DFT results

At the r2SCAN level, BaPd3P2 (C2/m) shows a lightness (L*) of 75, a CIE a* of 1, a color parameter b* of 13 and a chroma (C*<sub>ab</sub>) of 13.

According to r2SCAN, Pt<sub>8</sub>GaSi<sub>2</sub> (C2/m) has a lightness (L*) of 83, a CIE a* of -1, a color parameter b* of 3 and a chroma (C*<sub>ab</sub>) of 3.

According to r2SCAN, CuSc<sub>2</sub>SeS<sub>3</sub> (R-3m) has a lightness (L*) of 53, a CIE a* of -2, a color parameter b* of -17 and a chroma (C*<sub>ab</sub>) of 17.

According to r2SCAN, ScZr2Ru (Immm) has a lightness (L*) of 79, a CIE a* of -2, a color parameter b* of 2 and a chroma (C*<sub>ab</sub>) of 3.